Formula; Symmetry; Case; Method; Remark; Result
NaLi3Si6 (sodium lithium silicide); #62; -; r2SCAN + spin-orbit coupling; The undoped crystal's own electrons and holes change the coefficient by 10 μV/K or more up to 10¹⁸ per cm³ at 300 K, up to 10¹⁹ at 600 K and up to 10²⁰ at 900 K, and the second set's often at heavier doping and lower temperature too. Those values hang on the gap, and on giving electrons and holes the same relaxation time. r2SCAN usually makes a gap too narrow. HSE06 gives these bands a gap of 0.47 eV; "electrical conductivity per relaxation time σ/τ of the undoped material at 300 K 0.016 ×10¹⁸ per Ω m s; electrical conductivity per relaxation time σ/τ of the undoped material at 600 K 0.53 ×10¹⁸ per Ω m s; electrical conductivity per relaxation time σ/τ of the undoped material at 900 K 2.0 ×10¹⁸ per Ω m s"
intermetallic Mg15In4Ga; #123; -; DFT-r2SCAN; -; "stiffness matrix element C11 71.7 GPa; stiffness matrix element C12 31.6 GPa; stiffness matrix element C13 31.2 GPa; stiffness matrix element C33 72.7 GPa; stiffness matrix element C44 26.4 GPa; stiffness matrix element C66 25.3 GPa"
C2H8Br3CuNO; P-1; -; DFT-HSE06; -; computed direct band gap 2.25 eV
ScAu2Al; P63/mmc; -; DFT-r2SCAN; -; density of states at the Fermi energy including spin-orbit interaction 0.49 per eV per atom
intermetallic Ba4Au3Sn20; #160; -; DFT-r2SCAN; -; magnetic moment 0.00 Bohr magnetons per atom
FeGa2Te4 (iron gallium telluride); #111; -3.6% uniaxial strain parallel to [001]; PBEsol+DMFT; not the ground state; "maximum long-time d-shell magnetic moment in the paramagnetic phase 3.016 μ_B; maximum equal-time d-shell moment 3.105 μ_B"
Zn2SnTe4; P-42m; holes; HSE06 + spin-orbit coupling; -; "peak τ-scaled power factor σS²/τ at 300 K under the constraint abs(S) ≥ 100 μV K⁻¹ 4.2 ×10¹⁰ W/(m K² s); peak τ-scaled power factor σS²/τ at 600 K under the constraint abs(S) ≥ 100 μV K⁻¹ 20 ×10¹⁰ W/(m K² s)"
Ti4Fe; I4/m; at 12 GPa; DFT-HSE06; -; computed E_gap 0.00 eV